DFT results

PBEsol+DMFT run on Co3PdPtNi3 (Fmmm) finished: electronic specific-heat coefficient γ = 230.08 mJ/(mol K²)
PET-OMAD-S (machine-learned potential) run on InNiBi (F-43m, no. 216) finished: lowest optical-branch frequency at the BZ center (negative for an imaginary mode) = 119.7 cm^-1, mean linear thermal expansivity at 300 K = 13.57 ppm/K, average Grüneisen parameter at 300 K = 1.750, molar heat capacity at constant pressure and 300 K = 74.37 J/(mol K), absolute entropy at 298.15 K = 127.14 J/(mol K)
r²SCAN run on BaAuSn3 (I4mm, no. 107) finished: formation energy relative to the convex hull = 0.0 meV per atom, E_coh per atom = 3.61 eV per atom, DOS at E_F = 0.23 per eV per atom, bare Sommerfeld coefficient = 2.75 mJ/(mol K²), calculated density = 8.02 g/cm³, spin-orbit-corrected formation energy per atom = -0.567 eV per atom
r2SCAN+rVV10 run on Zn2SnTe4 (P-42m, no. 111) finished: formation energy relative to the convex hull = 30 meV per atom, E_coh per atom = 2.77 eV per atom, DOS at E_F = 0.005 per eV per atom, bare Sommerfeld coefficient = 0.077 mJ/(mol K²), calculated density = 5.73 g/cm³, spin-orbit-corrected formation energy per atom = -0.353 eV per atom
r²SCAN run on ZrMnGa (Amm2) finished: formation energy relative to the convex hull = 47 meV per atom, E_coh per atom = 4.36 eV per atom, DOS at E_F = 0.65 per eV per atom, bare Sommerfeld coefficient = 4.62 mJ/(mol K²), calculated density = 7.05 g/cm³
PBEsol+DMFT run on Y2Ni2Se (R-3m), (10-11) surface, 13.4 Å film finished: electronic specific-heat coefficient γ = 9.685 mJ/(mol K²)
r²SCAN run on W5Mo4Cr (P4/mmm) finished: formation energy relative to the convex hull = 50 meV per atom, E_coh per atom = 6.54 eV per atom, DOS at E_F = 0.52 per eV per atom, bare Sommerfeld coefficient = 12.3 mJ/(mol K²), calculated density = 14.65 g/cm³, spin-orbit-corrected formation energy per atom = 0.052 eV per atom
r2SCAN+rVV10 run on Ag4Br5F2 (C2/m, no. 12) finished: formation energy relative to the convex hull = 8 meV per atom, E_coh per atom = 2.60 eV per atom, DOS at E_F = 0.45 per eV per atom, bare Sommerfeld coefficient = 11.6 mJ/(mol K²), calculated density = 5.68 g/cm³
PBEsol+DMFT run on TiVB2 (Amm2) finished: electronic specific-heat coefficient γ = 5.532 mJ/(mol K²)
r2SCAN+U run on Hg2Mn3O8 (C2/m, no. 12) finished: constant-volume heat capacity at 50 K = 44 J/(mol K), constant-volume heat capacity at 100 K = 94 J/(mol K), constant-volume heat capacity at 200 K = 187 J/(mol K), constant-volume heat capacity at 298 K = 243 J/(mol K), constant-volume heat capacity at 600 K = 299 J/(mol K), constant-volume heat capacity at 1000 K = 315 J/(mol K)
r²SCAN run on FeRh5Zn2B2 (P4/mbm) finished: formation energy relative to the convex hull = 66 meV per atom, E_coh per atom = 5.09 eV per atom, DOS at E_F = 0.26 per eV per atom, bare Sommerfeld coefficient = 6.1 mJ/(mol K²), calculated density = 9.77 g/cm³
PBEsol+DMFT run on YNiCuCd (R3m) finished: electronic specific-heat coefficient γ = 6.212 mJ/(mol K²)
r²SCAN run on Mg3Sn5 (Cmmm, no. 65) finished: formation energy relative to the convex hull = 151 meV per atom, E_coh per atom = 2.67 eV per atom, DOS at E_F = 0.42 per eV per atom, bare Sommerfeld coefficient = 7.84 mJ/(mol K²), calculated density = 5.62 g/cm³, spin-orbit-corrected formation energy per atom = 0.006 eV per atom
r²SCAN run on Fe2Ir (Cmcm) finished: formation energy relative to the convex hull = 20 meV per atom, E_coh per atom = 5.64 eV per atom, DOS at E_F = 0.41 per eV per atom, bare Sommerfeld coefficient = 2.85 mJ/(mol K²), calculated density = 12.9 g/cm³, spin-orbit-corrected formation energy per atom = -0.154 eV per atom
GGA-PBEsol run on calcium difluoride (CaF2) (Fm-3m, no. 225), input symmetry Immm finished: lowest optical-branch frequency at the BZ center (negative for an imaginary mode) = 249.9 cm^-1, mean linear thermal expansivity at 300 K = 19.05 ppm/K, average Grüneisen parameter at 300 K = 1.811, molar heat capacity at constant pressure and 300 K = 67.80 J/(mol K), absolute entropy at 298.15 K = 69.66 J/(mol K); vs observed: linear thermal expansion coefficient = 18.9 10⁻⁶/K (Kodak Irtran 3), Grüneisen parameter = 1.7 (fluorite), heat capacity = 67.03 J/(mol K), standard entropy = 68.87 J/(mol K) (fluorite, 298.15 K)
r2SCAN, harmonic run on NbTcSi (P-62m) finished: band-edge frequency ratio f_upper/f_lower of the first phononic bandgap calculated with r2SCAN (1 if no gap exists) = 1.28, zero-point energy (r2SCAN) = 44.9 meV per atom, vibrational entropy S_vib at 298 K (r2SCAN) = 76.5 J/(mol K)
r2SCAN, harmonic, at constant volume run on LuBi3O6 (R-3) finished: isochoric heat capacity at 298 K from r2SCAN harmonic lattice dynamics = 211 J/(mol K)
r²SCAN run on Mg5Pt4Cu (P4/mmm) finished: formation energy relative to the convex hull = 36 meV per atom, E_coh per atom = 4.26 eV per atom, DOS at E_F = 0.23 per eV per atom, bare Sommerfeld coefficient = 5.4 mJ/(mol K²), calculated density = 10.42 g/cm³, spin-orbit-corrected formation energy per atom = -0.707 eV per atom
PET-OMAD-S (machine-learned potential) run on ZrCu2In (Fm-3m, no. 225), at p = 8 GPa finished: lowest optical-branch frequency at the BZ center (negative for an imaginary mode) = 150.2 cm^-1, mean linear thermal expansivity at 300 K = 11.14 ppm/K, average Grüneisen parameter at 300 K = 2.008, molar heat capacity at constant pressure and 300 K = 96.84 J/(mol K), absolute entropy at 298.15 K = 139.40 J/(mol K)
r2SCAN+U run on Mn3FeO8 (P63mc, no. 186) finished: constant-volume heat capacity at 50 K = 13 J/(mol K), constant-volume heat capacity at 100 K = 54 J/(mol K), constant-volume heat capacity at 200 K = 150 J/(mol K), constant-volume heat capacity at 298 K = 210 J/(mol K), constant-volume heat capacity at 600 K = 272 J/(mol K), constant-volume heat capacity at 1000 K = 289 J/(mol K)
r²SCAN run on type-I clathrate Ba4Ga3Si20 finished: formation energy relative to the convex hull = 8 meV per atom, E_coh per atom = 4.30 eV per atom, DOS at E_F = 0.59 per eV per atom, bare Sommerfeld coefficient = 37.3 mJ/(mol K²), calculated density = 3.87 g/cm³
r²SCAN run on Mg3RhIn (Cmcm, no. 63) finished: formation energy relative to the convex hull = 0.0 meV per atom, E_coh per atom = 2.97 eV per atom, DOS at E_F = 0.32 per eV per atom, bare Sommerfeld coefficient = 3.80 mJ/(mol K²), calculated density = 4.95 g/cm³
r²SCAN run on Be2SnGeP4 (I-4, no. 82) finished: vibrational contribution to the entropy at 50 K = 11.2 J/(mol K), vibrational contribution to the entropy at 100 K = 41.6 J/(mol K), vibrational contribution to the entropy at 200 K = 108.8 J/(mol K), vibrational contribution to the entropy at 298 K = 167.2 J/(mol K), vibrational contribution to the entropy at 600 K = 290.4 J/(mol K), vibrational contribution to the entropy at 1000 K = 388.8 J/(mol K)
r²SCAN run on Ti4Ir7Ge6 (Im-3m, no. 229) finished: formation energy relative to the convex hull = 30 meV per atom, E_coh per atom = 6.05 eV per atom, DOS at E_F = 0.27 per eV per atom, bare Sommerfeld coefficient = 10.9 mJ/(mol K²), calculated density = 12.71 g/cm³, spin-orbit-corrected formation energy per atom = -0.626 eV per atom